Computed values

We ran HSE06 + SOC on n-type carriers in AlRhO3 (P63/mmc, no. 194) and found that its Seebeck coefficient at 300 K (doping 1e+18 per cm³) is -671 μV/K, its Seebeck coefficient at 300 K (doping 1e+19 per cm³) is -473 μV/K, its Seebeck coefficient at 300 K (doping 1e+20 per cm³) is -279 μV/K and its Seebeck coefficient at 300 K (doping 1e+21 per cm³) is -112 μV/K.